First-principles data

## In4Po3Rb4Te [Cm, monoclinic]
PET-MAD-S 1.6 (machine-learned potential) results
unit cell volume: 984.8 Å³
number of formula units Z: 2

## cesium hexachlorotantalate [R-3, rhombohedral]
r2SCAN+rVV10 results
unit cell volume (hexagonal axes): 677.0 Å³
number of atoms in the cell: 24

## Li2MoO6Ti [R3, rhombohedral]
PBE results
volume of the conventional unit cell (hexagonal axes, Z = 3): 311.0 Å³

## Hf2S4Se2Zr [P3m1, trigonal]
PBE+D3(BJ) results
conventional cell volume: 202.5 Å³
number of atoms in the cell: 9

## L21 AlFe2V
LDA results
conventional cell volume (16 atoms): 175.0 Å³
volume per atom: 10.94 Å³

## ordered In0.8Al0.2As0.4Sb0.6 [R3m, rhombohedral]
LDA results
cell volume V (hexagonal axes): 912.7 Å³
number of atoms in the cell: 30
volume per atom: 30.42 Å³

## Ga3Pt2Y [P6/mmm, hexagonal]
PBEsol results
cell volume V: 103.0 Å³
number of atoms in the cell: 6

## SrPt3Zn2 [P6/mmm]
r2SCAN results
volume of the conventional unit cell (6 atoms): 108.8 Å³